First-principles data

Ga<sub>14</sub>PbAl<sub>10</sub>N<sub>25</sub> (P1) / PBEsol / maximum site-projected spin moment 0.156 Bohr magnetons
ZnSnAsP (I-42d), randomly mixed alloy / r2SCAN+rVV10 / alloy mixing energy E<sub>mix</sub> 4.2 meV per atom / regular solution parameter Ω 0.033 eV per shared site / ρ<sub>calc</sub> 5.10 g/cc / excess volume relative to Vegard's law -0.1 %
LaGaTeO<sub>6</sub> (P-31c), temp. 600 K / r2SCAN / phononic part of the thermal conductivity 3.6 W/m-K / lattice thermal conductivity without isotope scattering 3.6 W/m-K / κ<sub>lat</sub> (grain size 100 nm) 3.0 W/m-K / phonon thermal diffusivity D<sub>ph</sub> 1.3 mm²/s / C<sub>V</sub> per unit volume 2.85 MJ/(m³ K) / C<sub>v</sub>-weighted anharmonic phonon linewidth as % of frequency 3.3
Hf<sub>4</sub>O (Fdd2) / r2SCAN / bulk elastic modulus 146 GPa
CdSnGeAsP (P1) / r2SCAN / number of electrons in occupied 4d states per Cd atom 10 / cadmium 4d band centre (filled states only, Fermi level at zero) -9.35 eV / number of electrons in occupied 5s states per Sn atom 1.5 / tin 5s band centre (filled states only, Fermi level at zero) -7.35 eV / number of electrons in occupied 5p states per Sn atom 2.4 / tin 5p band centre (filled states only, Fermi level at zero) -3.78 eV
Zr<sub>4</sub>FeSi (P4/mcc) / r2SCAN / V<sub>zz</sub>(Si) 4.53 ×10²¹ V/m² / EFG asymmetry parameter η at the Si site 0.00
Mg<sub>2</sub>As<sub>2</sub>O<sub>7</sub>·2H<sub>2</sub>O (P2<sub>1</sub>/c) / r2SCAN / elastic stiffness C11 162 GPa / elastic stiffness C12 31.3 GPa / elastic stiffness C13 37.2 GPa / elastic stiffness C22 87.3 GPa / elastic stiffness C23 30.4 GPa / elastic stiffness C33 116 GPa
InGa (P2<sub>1</sub>/m) / r2SCAN / bandwidth of hyperbolic dispersion 0.00 eV / average interband dielectric loss factor ε″ over the 800–2500 nm band 58
Zr<sub>3</sub>Cu<sub>4</sub>Ga<sub>4</sub> (Immm) / r2SCAN with the coupling to phonons / electronic heat capacity coefficient calculated with r2SCAN, after any correction for spin-orbit interaction 9.93 mJ/(mol K²)
Mn<sub>4</sub>Ni<sub>15</sub>In (P4/mmm) / r2SCAN / V<sub>zz</sub>(In) 1.08 ×10²¹ V/m² / EFG asymmetry parameter η at the In site 0.00 / magnitude of the In quadrupole coupling constant 20.1 MHz / highest-frequency In NQR line 3.35 MHz
CsUPuO<sub>6</sub> (Imma) / r2SCAN+U / convex hull distance ΔE<sub>hull</sub> 52 meV per atom / ρ<sub>calc</sub> 6.79 g/cc
W2ReS4Se2 (Cm) / r2SCAN (remark: doubtful: it includes the strain energy of another functional's geometry) / formation energy per atom -0.63 eV atom⁻¹